Computed values

Formula	Symmetry	Case	Theory	Remark	Result
TcOF3	P212121, orthorhombic	-	DFT-r2SCAN	-	hole effective mass along [001] 13 m0; a-axis hole effective mass 15 m0; hole mass along the b-axis 18 m0
Ag5Au4Ge	P4/mmm, tetragonal	-	DFT-r2SCAN	-	bulk modulus B_0 116 GPa
Fr2Rb5O2Br3	I4/mmm, tetragonal	-	r²SCAN+rVV10	-	effective mass of holes in the a–b plane 1.1 m0
RaAl2Br6	R3, rhombohedral	lattice parameters set to RaGa2Br6 values	HSE06+D3(BJ)	without LO-TO splitting	maximum zone-center phonon frequency (no LO-TO splitting) 468 cm⁻¹
Ni7GaBi2As2	I4/mmm, tetragonal	-	DFT-r2SCAN	-	Ni 3d orbital occupancy per atom 8.9; Ni 3d-band center vs. E_F (occupied states) -1.97 eV; Ga 4s orbital occupancy per atom 1.3; Ga 4s-band center vs. E_F (occupied states) -7.57 eV; Ga 4p orbital occupancy per atom 2.6; Ga 4p-band center vs. E_F (occupied states) -4.04 eV
amorphous Ta50Cu50	-	-	DFT-r2SCAN	a learned potential made the glass; some cells are partly ordered; this method failed its lab check	total thermal conductivity (T = 100 K) 2.03 W m⁻¹ K⁻¹; total thermal conductivity (T = 150 K) 2.89 W m⁻¹ K⁻¹; total thermal conductivity (T = 200 K) 3.71 W m⁻¹ K⁻¹; total thermal conductivity (T = 250 K) 4.51 W m⁻¹ K⁻¹; total thermal conductivity (T = 400 K) 6.93 W m⁻¹ K⁻¹; total thermal conductivity (T = 500 K) 8.55 W m⁻¹ K⁻¹
Tl2MnSnI6	R3, rhombohedral	-	r²SCAN+U+rVV10	-	m_e* (DOS) 1.1 m0; effective density of states at the conduction band edge at room temperature 2.8e+19 per cm³; spacing of the two lowest conduction bands in the spin channel of the CBM 0.38 eV; effective mass of a hole (m*_h) 1.9 m0; m*_DOS,h 2.6 m0; valence band effective density of states N_v at room temperature 1e+20 per cm³
bixbyite In2O3	Ia-3	C on O's site	DFT-HSE06	-	metastable (3+/2+) triple donor level above the valence band 1.51 eV; metastable (3+/2+) triple donor level below the conduction band 1.10 eV
Tl2MnIn2Cl6	C2/m, monoclinic	-	r²SCAN+U+rVV10	-	energy above hull (E_hull) 68 meV/atom; density 4.51 g/cc; E_form (SOC) -1.135 eV/atom
grossite CaAl4O7(100) on rhombohedral LaAlO3(10-11)	-	-	r²SCAN+rVV10 with HSE06 band edges	-	valence-band offset (CaAl4O7 minus LaAlO3) 0.29 eV; conduction-band offset (CaAl4O7 minus LaAlO3) 0.92 eV
In2S2Se	-	substitutional Sb on the Se site (SbSe) in a sheet, doped with 11.1% antimony	PBEsol+D3	-	WF 5.89 eV
ScTaO4	C2/c, monoclinic	-	DFT-r2SCAN	-	elastic stiffness constant C44 39.7 GPa; elastic stiffness constant C55 130 GPa; elastic stiffness constant C66 50.6 GPa; elastic stiffness constant C15 -17.5 GPa; elastic stiffness constant C25 -19.8 GPa; elastic stiffness constant C35 -16.2 GPa
Pa-3 CuS2(100) on I-42m Cu2ZnGeSe4(001)	-	-	r²SCAN+rVV10 with HSE06 band edges	this method failed a lab check: a barrier's change between two metals on one substrate	electron barrier height 0.45 eV; hole barrier height 0.34 eV
LaScCu2O2Te2	P4mm, tetragonal	lattice parameters set to LaYCu2O2Te2 values	DFT-HSE06	-	average distance from each atom to its closest neighbor 2.449 angstrom; mean Sc-site bond distance (CN = 4) 2.176 angstrom
TaV3CN3	P4mm	-	DFT-PBEsol	-	density of states within about 0.2 eV of the Fermi energy 0.726 states/eV per atom; arithmetic mean of the Voigt and Reuss shear moduli 166.1 GPa; VRH-averaged elastic modulus E 426.4 GPa; C11 563.6 GPa; C12 272.9 GPa; C13 187.5 GPa
Cu2Sb-type MnAlGe	P4/nmm, tetragonal	ε_[001] = -1%, uniaxial	DFT-r2SCAN	-	lowest Γ-point phonon frequency excluding acoustic modes (imaginary reported as negative) 123.7 cm⁻¹